DFT results

When MgPtGa (P-62m) is calculated with PBEsol, the power reflection coefficient at 589 nm is 75.18 %, the refractive index at a wavelength of 589 nm is 1.878, the 589 nm extinction coefficient is 4.689, the refractive index at a wavelength of 193 nm is 1.007 and the 193 nm extinction coefficient is 1.605. When Ba2BiTaO6 (C2/m, No. 12) (+1.5% strain applied along the [001] axis) is calculated with G0W0+BSE, the power reflection coefficient at 589 nm is 16.89 % and the refractive index at a wavelength of 589 nm is 2.396. When MgSiO3 post-perovskite (Cmcm) (-3% biaxial strain in the (001) plane, other dimensions held) is calculated with HSE06+BSE, the power reflection coefficient at 589 nm is 8.422 %, the refractive index at a wavelength of 589 nm is 1.818, the refractive index at a wavelength of 193 nm is 2.035 and the 193 nm extinction coefficient is 0.000. As measured, unstrained MgSiO3 (enstatite) has a refractive index of 1.66 (at 589 nm, single listed value). We ran r2SCAN on NiCo2Sn2 (Pmma, No. 51) (remark: doubtful) and found that its power reflection coefficient at 589 nm is 45.58 %, its refractive index at a wavelength of 589 nm is 2.667, its 589 nm extinction coefficient is 2.482, its refractive index at a wavelength of 193 nm is 1.738 and its 193 nm extinction coefficient is 2.320. We ran r2SCAN on FeCu3F7 (Cmmm, No. 65) (remark: doubtful: the cells may be in different spin or electronic states, so their differences needn't come from the stated change) and found that its power reflection coefficient at 589 nm is 4.580 %, its refractive index at a wavelength of 589 nm is 1.430, its 589 nm extinction coefficient is 0.300, its refractive index at a wavelength of 193 nm is 1.779 and its 193 nm extinction coefficient is 0.424. We ran PBEsol on ZrAu5Ag2 (I4/mmm, No. 139) and found that its power reflection coefficient at 589 nm is 56.90 % and its 193 nm extinction coefficient is 1.716. When YHf4Co5 (P4/mmm, No. 123) is calculated with r2SCAN, the power reflection coefficient at 589 nm is 47.21 %. When CdHgO2 (Pmma, No. 51) (superlattice with a 1 + 1 repeat) is calculated with r2SCAN+D4, the power reflection coefficient at 589 nm is 26.01 %, the refractive index at a wavelength of 589 nm is 2.902, the 589 nm extinction coefficient is 0.681, the refractive index at a wavelength of 193 nm is 1.735 and the 193 nm extinction coefficient is 0.944. When Sr2As3P3 (Cm, No. 8) is calculated with OFR2, the power reflection coefficient at 589 nm is 38.28 %, the refractive index at a wavelength of 589 nm is 4.022, the 589 nm extinction coefficient is 0.919, the refractive index at a wavelength of 193 nm is 1.535 and the 193 nm extinction coefficient is 2.366. We ran PBEsol on Mo4NiGaC2 (P-6m2, No. 187) and found that its power reflection coefficient at 589 nm is 57.27 %, its refractive index at a wavelength of 589 nm is 3.575, its refractive index at a wavelength of 193 nm is 2.061 and its 193 nm extinction coefficient is 2.414. When As2SSe2 (C2/m) (at 2 GPa) is calculated with LDA, the power reflection coefficient at 589 nm is 52.94 %, the refractive index at a wavelength of 589 nm is 5.034, the refractive index at a wavelength of 193 nm is 1.029 and the 193 nm extinction coefficient is 1.938. As measured, As2SSe2 (amorphous) at ambient pressure has a refractive index of 2.7 (at 1550 nm). We ran r2SCAN on TiP-type HfAs and found that its power reflection coefficient at 589 nm is 53.50 %, its refractive index at a wavelength of 589 nm is 2.665, its refractive index at a wavelength of 193 nm is 2.127 and its 193 nm extinction coefficient is 2.332. When TiSn3SSe7 (Pm, No. 6) (-1.6% equibiaxial strain in (001)) is calculated with rev-vdW-DF2, the power reflection coefficient at 589 nm is 36.67 %, the refractive index at a wavelength of 589 nm is 3.483, the 589 nm extinction coefficient is 1.378, the refractive index at a wavelength of 193 nm is 1.165 and the 193 nm extinction coefficient is 2.379. We ran r2SCAN on MgCuSTe (P4/mmm) and found that its power reflection coefficient at 589 nm is 11.31 %, its refractive index at a wavelength of 589 nm is 1.348, its 589 nm extinction coefficient is 0.753, its refractive index at a wavelength of 193 nm is 2.028 and its 193 nm extinction coefficient is 1.657. We ran AM05 on antiperovskite Sr3SnO (Pm-3m, No. 221) (-3% equibiaxial strain in (001)) and found that its power reflection coefficient at 589 nm is 39.12 %, its refractive index at a wavelength of 589 nm is 3.306, its 589 nm extinction coefficient is 1.784, its refractive index at a wavelength of 193 nm is 0.911 and its 193 nm extinction coefficient is 1.367. We ran rev-vdW-DF2 on Cu2CdSnSe4 (C2, No. 5) and found that its power reflection coefficient at 589 nm is 38.61 %, its refractive index at a wavelength of 589 nm is 2.485, its 589 nm extinction coefficient is 2.012, its refractive index at a wavelength of 193 nm is 1.163 and its 193 nm extinction coefficient is 1.806.